monoclinic PbS (P21/c, #14) by r²SCAN+rVV10 => unit-cell volume 1065 Å³, number of atoms in the cell 40
trigonal CrSe8V3 (P-3m1, #164) by r²SCAN+rVV10 => unit cell volume 245.7 Å³, number of formula units Z 1, volume per atom 20.47 Å³
RbCrCl3 (C2/c) by r²SCAN => volume of the conventional unit cell 1076 Å³, number of formula units Z 8
rhombohedral Pb3S8Sn (R-3, #148) by GGA-PBEsol => unit cell volume (hexagonal axes) 950.6 Å³, number of atoms in the cell 36
cubic Au7Pt (Fm-3m, #225) by r²SCAN => unit-cell volume 550.4 Å³, number of atoms in the cell 32, volume per atom 17.20 Å³
cubic AgLa (Pm-3m, #221) by GGA-PBEsol => cell volume V (Z = 1) 52.83 Å³
rhombohedral Cd5Mg2Te7 (R3m, #160) by PET-OMat-S+D3(BJ) (machine-learned potential) => unit cell volume (hexagonal axes, 42 atoms) 1436 Å³
hexagonal NaNbTe2 (P-6m2, #187) by PET-OMat-S (machine-learned potential) => volume of the conventional unit cell (4 atoms) 104.8 Å³
monoclinic CuMg4Ni3 (C2/m, #12) by r²SCAN => unit-cell volume (16 atoms) 224.9 Å³
triclinic P2S7 (P-1, #2) by PET-OMAD-S+D3(BJ) (machine-learned potential) => cell volume (18 atoms) 366.0 Å³
cubic In3Lu (Pm-3m, #221) by r²SCAN => unit cell volume (Z = 1) 95.16 Å³
tetragonal FeTi5 (P4/mmm, #123) by HSE => cell volume V (6 atoms) 94.08 Å³, volume per atom 15.68 Å³
monoclinic CoSi4Ti3 (Pm, #6) by GGA-PBE => volume of the unit cell (8 atoms) 113.7 Å³
orthorhombic BaPb3Se4 (Cmmm, #65) by GGA-PBEsol => unit cell volume 481.1 Å³, number of atoms in the cell 16, volume per atom 30.07 Å³
trigonal As2CaMg2 (P-3m1, #164) by r²SCAN => volume of the unit cell (5 atoms) 116.5 Å³
tetragonal H6Na2Pd3Rb4 (I4/mmm, #139) by r²SCAN => cell volume (30 atoms) 620.7 Å³
rhombohedral GeMgN2 (R-3m, #166) by LDA => unit cell volume (hexagonal axes) 110.6 Å³, number of formula units Z 3, volume per atom 9.221 Å³
hexagonal BiLiSr (P-6m2, #187) by r²SCAN => cell volume V (Z = 1) 91.30 Å³
tetragonal CoKMnP2 (P4/nmm, #129) by r²SCAN => volume of the unit cell (10 atoms) 189.7 Å³
orthorhombic FeKP2Zn (Cccm, #66) by r²SCAN => unit cell volume 414.2 Å³, number of atoms in the cell 20
tetragonal Mg2Pd3Sb4 (I4/mmm, #139) by r²SCAN => volume of the unit cell (Z = 4) 810.0 Å³, volume per atom 22.50 Å³
Ti2VC2Si (P63mc) by GGA-PBE => conventional cell volume (Z = 2) 138.2 Å³
trigonal Cl3CuNa2 (P-3m1, #164) by PET-MAD-S 1.6 (machine-learned potential) => unit-cell volume (6 atoms) 119.1 Å³, volume per atom 19.85 Å³
PbH2 (P41212) by LDA => conventional cell volume (12 atoms) 179.9 Å³
Lu2(NO2)Cl5 (P1) by rev-vdW-DF2 => cell volume V 240.8 Å³, number of formula units Z 1, volume per atom 24.08 Å³
triclinic F40GeMg7Sb8 (P1, #1) by r²SCAN => volume of the unit cell (Z = 1) 789.6 Å³
trigonal LaPt2Si2Zn (P-3m1, #164) by r²SCAN => cell volume V 108.9 Å³, number of atoms in the cell 6, volume per atom 18.15 Å³
Cu2HgSiS4 (Pmn21) by r²SCAN => conventional cell volume 307.6 Å³, number of atoms in the cell 16, volume per atom 19.22 Å³
PdAl4Si (P4/mmm) by GGA-PBEsol => volume of the unit cell 104.0 Å³, number of atoms in the cell 6
trigonal Mg2SSe (P3m1, #156) by GGA-PBEsol => volume of the conventional unit cell (4 atoms) 97.10 Å³, volume per atom 24.28 Å³
orthorhombic NiO8PtRu2 (Immm, #71) by GGA-PBEsol => volume of the unit cell 243.7 Å³, number of formula units Z 2
trigonal Fe2Mn (P-3m1, #164) by GGA-PBEsol => cell volume V (Z = 1) 32.03 Å³